First-principles data

We ran r2SCAN meta-GGA on LiNbO3-type zinc metagermanate and found that its highest zone-centre line's slope with pressure is 5.84 cm⁻¹ per GPa, its highest zone-centre line's Grüneisen parameter is 1.74, its slope with pressure of the highest Raman-active line is 5.52 cm⁻¹ per GPa, its least Grüneisen parameter of a zone-centre line above 50 cm⁻¹ is 0.22, its bulk modulus under hydrostatic pressure is 223 GPa and its highest vibration at Γ, without the longitudinal shift is 751 cm⁻¹.
When CsCuO₂ in Cmcm, No. 63 is calculated with r2SCAN+rVV10, the shear modulus is 13 GPa and the Young's modulus is 35 GPa.